Sc5Cu (space group C2/m) / DFT-r2SCAN / single-crystal elastic constant C11: 114 GPa / single-crystal elastic constant C12: 36.8 GPa / single-crystal elastic constant C13: 32.7 GPa / single-crystal elastic constant C22: 116 GPa / single-crystal elastic constant C23: 41.7 GPa / single-crystal elastic constant C33: 97.8 GPa
Zr5CuAl2 (space group Pbam) / DFT-r2SCAN / net magnetization: 0.0 μ_B/atom
BaZn2Si2O7 (space group Cmcm), point defect V_Si, Δμ at the growth limit of lowest defect ΔH_f / r²SCAN with HSE06 band edges / formation energy with the Fermi level at midgap: 5.26 eV
MoPdGeSi (space group Pmn21) / DFT-HSE06 (remark: without LO-TO splitting) / top zone-centre optical mode: 406 1/cm